compound, space group, functional, result
Mn₃OF₅, C2/m, r²SCAN+U, energy above hull 41 meV/atom; states at Fermi level 0.22 per eV per atom; unenhanced Sommerfeld coefficient 4.59 mJ/(mol K²); density 4.12 g/cm³
ScLa₆Te₈, R3̄, r²SCAN+rVV10, energy above hull 86 meV/atom; cohesive energy 5.02 eV/atom; states at Fermi level 0.40 per eV per atom; unenhanced Sommerfeld coefficient 14.2 mJ/(mol K²); density 6.35 g/cm³; formation energy with spin-orbit coupling -1.702 eV/atom